{"formula": "Sr2MgB2O6", "sg": "C2/m", "xc": "DFT-PBEsol", "volume of the conventional unit cell (22 atoms) [Å³]": 246.2}
{"formula": "delta-YH2", "xc": "optB86b-vdW", "unit-cell volume (Z = 4) [Å³]": 140.0}
{"formula": "Zn3TiO5", "sg": "P-3c1", "xc": "DFT (r2SCAN)", "unit cell volume [Å³]": 616.1, "number of formula units Z": 6}
{"formula": "Nb2O5", "sg": "Pbam", "xc": "DFT (r2SCAN)", "unit cell volume (Z = 2) [Å³]": 240.0}
{"formula": "NbTaGe2Si2", "sg": "C2/m", "xc": "MACE-MPA-0 (machine-learned potential)", "unit cell volume (12 atoms) [Å³]": 187.1}
{"formula": "VGa2CaO6", "sg": "C2/c", "xc": "r2SCAN+U", "unit-cell volume [Å³]": 520.8, "number of formula units Z": 4, "volume per atom [Å³]": 13.02}
{"formula": "2H-TaS2", "xc": "rev-vdW-DF2", "volume of the unit cell (Z = 2) [Å³]": 115.0}
{"formula": "CaCu5-type Cu5Y", "sg": "P6/mmm", "xc": "DFT (LDA)", "unit cell volume (Z = 1) [Å³]": 82.50}
{"formula": "Ni2ZrLa", "sg": "Amm2", "xc": "DFT-PBEsol", "unit cell volume (8 atoms) [Å³]": 149.3, "volume per atom [Å³]": 18.66}
{"formula": "U5Tl16K4O25", "sg": "Cm", "xc": "DFT-PBEsol", "unit cell volume (Z = 2) [Å³]": 1924, "volume per atom [Å³]": 19.24}
{"formula": "Sr3Fe2ScO9", "sg": "P-3m1", "xc": "r2SCAN+U", "cell volume V [Å³]": 177.8, "number of formula units Z": 1, "volume per atom [Å³]": 11.85}
{"formula": "W2SSe3", "sg": "P3m1", "xc": "r2SCAN+D3(BJ)", "conventional cell volume [Å³]": 119.1, "number of atoms in the cell": 6, "volume per atom [Å³]": 19.85}
{"formula": "HgCd2S2Se", "sg": "P3m1", "xc": "Stillinger-Weber (force field)", "unit cell volume (Z = 1) [Å³]": 155.1}
{"formula": "MoSSe", "sg": "P3m1", "xc": "GFN1-xTB (tight binding)", "remark": "doubtful: it relaxed to a cell whose proportions differ from the given one's by over 8%", "volume of the unit cell (Z = 4) [Å³]": 227.6, "volume per atom [Å³]": 18.97}
{"formula": "Y3LaO6", "sg": "R3", "xc": "CHGNet 0.3.0 (machine-learned potential)", "unit-cell volume (hexagonal axes, Z = 3) [Å³]": 468.4}
{"formula": "CdZn3Se2S2", "sg": "Pm", "xc": "DFT-PBEsol", "conventional cell volume [Å³]": 177.1, "number of atoms in the cell": 8}
{"formula": "Be13Mg3N11", "sg": "P63/mmc", "xc": "DFT-PBEsol", "unit cell volume [Å³]": 393.1, "number of formula units Z": 2}
{"formula": "MoWNbSe6", "sg": "Cm", "xc": "r2SCAN+rVV10", "cell volume V [Å³]": 378.0, "number of formula units Z": 2}
{"formula": "SbF3", "sg": "Pnma", "xc": "r2SCAN+D3", "unit cell volume [Å³]": 249.9, "number of formula units Z": 4}
{"formula": "Zn2SbTe", "sg": "Amm2", "xc": "DFT (r2SCAN)", "unit cell volume [Å³]": 191.1, "number of formula units Z": 2, "volume per atom [Å³]": 23.89}
{"formula": "Ti4ScN4", "sg": "C2/c", "xc": "DFT (r2SCAN)", "unit-cell volume [Å³]": 392.8, "number of atoms in the cell": 36}
{"formula": "AgThCsPo3", "sg": "Cmcm", "xc": "r2SCAN+rVV10", "unit cell volume (Z = 4) [Å³]": 932.4}
{"formula": "CdMg2AsN", "sg": "P4/mmm", "xc": "DFT (r2SCAN)", "unit cell volume [Å³]": 81.05, "number of atoms in the cell": 5}
{"formula": "Sr2Sc2O5", "sg": "C2/m", "xc": "DFT (r2SCAN)", "cell volume (Z = 2) [Å³]": 265.5}
{"formula": "AlLiMg2Te4", "sg": "I-42m", "xc": "DFT (r2SCAN)", "cell volume V (Z = 2) [Å³]": 511.9}
{"formula": "Pd5ScSb", "sg": "P4/mmm", "xc": "DFT (r2SCAN)", "conventional cell volume (7 atoms) [Å³]": 120.0}
{"formula": "M'-YTaO4", "sg": "P2/c", "xc": "PET-MAD-S 1.6 (machine-learned potential)", "unit-cell volume (12 atoms) [Å³]": 147.0}
{"formula": "Cu3Nb2Ti2", "sg": "P3m1", "xc": "DFT-PBEsol", "cell volume V (Z = 1) [Å³]": 100.9, "volume per atom [Å³]": 14.41}
{"formula": "Rh4SbTe3", "sg": "Pm", "xc": "DFT (r2SCAN)", "unit cell volume (Z = 1) [Å³]": 164.9}
{"formula": "FeCoSn2Si2", "sg": "C2", "xc": "DFT (r2SCAN)", "cell volume V (Z = 2) [Å³]": 180.2}
{"formula": "CdMg3Te3S", "sg": "R3m", "xc": "DFT (r2SCAN)", "unit-cell volume (hexagonal axes) [Å³]": 746.3, "number of formula units Z": 3}
{"formula": "BiCr2AgF8", "sg": "I422", "xc": "hybrid DFT (HSE06)", "unit cell volume [Å³]": 344.5, "number of formula units Z": 2}